{"formula": "rhombohedral Li₈PbO₆", "sg": "R-3", "case": "Pb monovacancy (VPb), at the chemical potential limit most favorable to the defect", "xc": "r2SCAN with HSE06 band edges", "remark": "further charges may be stable", "charge-state +2 formation energy (EF at the VB maximum) [eV]": 3.68, "charge-state +1 formation energy (EF at the VB maximum) [eV]": 4.48, "charge-state 0 formation energy (EF at the VB maximum) [eV]": 5.77, "charge-state -3 formation energy (EF at the VB maximum) [eV]": 10.60, "charge-state -4 formation energy (EF at the VB maximum) [eV]": 13.68}